DFT results

According to r²SCAN, CaFeSi (P-6m2) has a formation enthalpy of -0.16 eV/atom.

At the r²SCAN level, monoclinic Tl₂Rh₂PuO₆ (C2/m) shows a formation enthalpy of -1.51 eV/atom.

According to DFT-LDA, monoclinic HfTaTi₂Se₈ (C2/m) (remark: doubtful: it includes the strain energy of another functional's geometry) has a formation enthalpy of -1.12 eV/atom.

At the r²SCAN level, monoclinic SrHfSnS₅ (P2₁/m) shows a formation enthalpy of -1.47 eV/atom.

According to r²SCAN+rVV10, rhombohedral K₂PbGeBr₆ (R3) has a formation enthalpy of -1.26 eV/atom.

According to r²SCAN, triclinic HfTi₃Se₈ (P1) has a formation enthalpy of -1.13 eV/atom.